DFT results

| formula | space group | functional | remark | result |
|---|---|---|---|---|
| amorphous In76Ga18Zn6 oxide | - | r2SCAN+rVV10 | a learned potential made the glass | density 6.538 g/cm³; Young's modulus 104.757 GPa; mean coordination of the cations 5.273; mean bond length 2.105 Å; formation energy -1.811 eV/atom |
| amorphous As17Ge10Se73 | - | r2SCAN+rVV10 | a learned potential made the glass | density 4.260 g/cm³; Young's modulus 13.079 GPa; mean coordination 2.370; mean bond length 2.395 Å; formation energy -0.059 eV/atom |
| amorphous (In₂O₃)₀.₃₅₁(ZnO)₀.₄₈₆(SnO₂)₀.₁₆₂ | - | r2SCAN+rVV10 | a learned potential made the glass | density 6.52 g/cm³ |
| WTi₂O₆ | P3̄1m, No. 162 | r2SCAN+U | - | density 6.49 g/cm³; energy above competing phases 56 meV/atom |
| amorphous As₆Se₉₄ | - | r2SCAN+rVV10 | a learned potential made the glass | density 4.21 g/cm³ |
| ZnAlBS4 | I-4 | r²SCAN | - | density 2.93 g/cm³; energy above competing phases 28 meV/atom; cohesive energy 4.19 eV/atom |
| amorphous Si14Ge5Se81 | - | r2SCAN+rVV10 | a learned potential made the glass | density 3.857 g/cm³; Young's modulus 12.105 GPa; mean coordination 2.380; mean bond length 2.330 Å; formation energy -0.170 eV/atom |
| Sn₄GaCu₃Sr₂ | P4̄m2, No. 115 | r²SCAN | - | density 6.65 g/cm³ |